Calculated properties

- rhombohedral CdAlSbS (space group R3m): PET-OMat-S (machine-learned potential) formation enthalpy -0.4 eV per atom
- monoclinic Gd(OH)2Cl (space group P21/m): r2SCAN single-crystal elastic constant C11 95.9 GPa, single-crystal elastic constant C12 47.6 GPa, single-crystal elastic constant C13 18.3 GPa, single-crystal elastic constant C22 146 GPa, single-crystal elastic constant C23 50.6 GPa, single-crystal elastic constant C33 95.2 GPa